Calculated properties

| Compound | Symmetry | Theory | Density of states at the Fermi energy [per eV per atom] |
|---|---|---|---|
| CaLa2Ni2Pt7 | R-3m, No. 166 | r²SCAN | 0.49 |
| BaAuGaGe2 | I-4m2, No. 119 | r²SCAN | 0.24 |
| BaAu4 | I4/mmm | r²SCAN | 0.18 |
| La4AlSn3 | Pmm2, No. 25 | r²SCAN | 0.52 |
| Sn5Te4S | I4/mmm, No. 139 | r²SCAN+rVV10 | 0.047 |
| Rh3B2 | R-3c | r²SCAN | 0.39 |
| LaRuRhP2 | I-4m2, No. 119 | r²SCAN | 0.35 |
| BaPd3Rh4O12 | Im-3, No. 204 | r²SCAN | 0.50 |